According to G₀W₀@r²SCAN, before the exciton, C17H17O2N (space group P-1) has a computed G₀W₀ quasiparticle gap (excitonic effects neglected) of 5.09 eV.
According to G₀W₀@r²SCAN, before the exciton, tetragonal ordered ZnSe<sub>0.2</sub>S<sub>0.8</sub> (space group I-4m2) has a computed G₀W₀ quasiparticle gap (excitonic effects neglected) of 3.27 eV.